Computed values

Calculations on AlAs2NSb2 in #156 with PET-OMAD-S (machine-learned potential) yield a cell volume V (Z = 1) of 139.8 Å³.

Calculations on BW2 in #60 with r²SCAN yield a volume of the unit cell (Z = 4) of 156.8 Å³.

Calculations on Ho2Pt9Ta in #123 with r²SCAN yield a unit cell volume of 197.9 Å³ and a number of atoms in the cell of 12.

With PBEsol, we obtain for LaRh in #194 a volume of the conventional unit cell of 95.44 Å³, a number of formula units Z of 2 and a volume per atom of 23.86 Å³.